Calculated properties

Compound & Space group & Theory & Thermal pressure slope ∂P$_{th}$/∂T along a at 300 K [MPa/K] & ∂P$_b$/∂T at constant strain at 300 K [MPa/K] & Thermal pressure coefficient along the c axis at 300 K [MPa/K] \\
\hline
CNAS (Ca$_3$Al$_3$NbSi$_2$O$_{14}$) & - & r2SCAN meta-GGA & 2.5 & 2.5 & 2.8 \\
Mn5B3 & I4/mcm & r2SCAN meta-GGA & 5.5 & 5.5 & 5.4 \\
Ag$_3$PSe$_4$ & Pmn2$_1$ & r2SCAN meta-GGA & 2.9 & 1.8 & 3.0 \\
orthorhombic ZnGeN2 & Pna21 & r2SCAN meta-GGA & 2.5 & 2.8 & 2.5 \\
Mn$_3$C & Pnma & r2SCAN meta-GGA & 4.7 & 2.9 & 4.2 \\
Zr$_4$N & Cmce & r2SCAN meta-GGA & 2.1 & 1.4 & 1.8 \\
hexagonal Sb$_2$Te & P$\bar{3}$m1 & r2SCAN+rVV10 & 1.6 & 1.6 & 1.3 \\
delafossite CoPdO$_2$ & R$\bar{3}$m & r2SCAN+U & 3.7 & 3.7 & 4.1 \\